First-principles data

According to PET-OMAD-S (machine-learned potential), monoclinic ordered Cu$_2$SnSe$_{0.5}$S$_{0.5}$Te$_2$ (space group Cm, #8) has a shear modulus (Hill average) of 18.56 GPa, a Young's modulus (Hill average) of 50.13 GPa, a Poisson's ratio (Hill average) of 0.351, a longitudinal speed of sound in a polycrystal of 3.669 km/s, a transverse speed of sound in a polycrystal of 1.760 km/s and an elastic Debye temperature of 199.6 K.
According to r2SCAN+U, CeCl₂F (space group C2/c) has an electrons per atom (filled shells, F 2p) of 5.4 and a band centre from the valence band top (filled shells, F 2p) of -5.13 eV.
At the r2SCAN level, cubic AgCu$_4$Sc (space group F$\bar{4}$3m, #216) shows a Poisson's ratio (Hill average) of 0.342, a longitudinal speed of sound in a polycrystal of 4.884 km/s, a transverse speed of sound in a polycrystal of 2.394 km/s and an elastic Debye temperature of 333.2 K.
According to r2SCAN with hybrid band edges, amorphous B$_{0.9}$Ga$_{0.1}$O$_{1.5}$/4H-SiC (remark: a learned potential made the glass) has a hole barrier of 4.047 eV.
According to HSE06, pyrochlore Gd$_2$Ir$_2$O$_7$ has a calculated gap of one spin of 3.47 eV.
At the r2SCANh level, orthorhombic MoO$_3$Y (space group Pnma, #62) shows a calculated least direct gap of 2.53 eV and a density of 6.38 g/cm³.
According to r2SCAN, tetragonal Au$_8$Cu$_4$Y (space group I4/mmm, #139) has an elastic constant (C11) of 209 GPa, an elastic constant (C12) of 108 GPa, an elastic constant (C13) of 106 GPa, an elastic constant (C33) of 170 GPa, an elastic constant (C44) of 21.7 GPa and an elastic constant (C66) of 32.5 GPa.
According to r2SCAN, monoclinic Fe$_2$S$_3$Tl (space group P2$_1$/m, #11) has an elastic constant (C46) of 2.8 GPa.
At the r2SCAN level, monoclinic CaO$_6$PtSr$_2$ (space group P2$_1$/c, #14) shows a bulk over shear modulus of 2.37, a longitudinal sound speed of 5.61 km/s, a transverse sound speed of 2.92 km/s, a mean sound speed of 3.26 km/s, a Debye temperature of 405 K and a minimum lattice thermal conductivity of 1.1 W/(m K).
According to HSE06, orthorhombic BaBr$_3$Cs (space group Pnma, #62) has a lowest optical phonon at the zone centre (negative if imaginary) of 16.17 cm⁻¹.
According to r2SCAN-L, orthorhombic GeMgO$_4$Zn$_2$ (space group Pmm2, #25) has an electron effective mass of 0.64 electron masses.
According to r2SCAN, rhombohedral Au$_2$Sc$_2$Zn$_{15}$ (space group R$\bar{3}$m, #166) has a nearest neighbours (Zn–Zn) of 2.47 Å, a nearest neighbours (Au–Zn) of 2.64 Å and a nearest neighbours (Sc–Au) of 2.94 Å.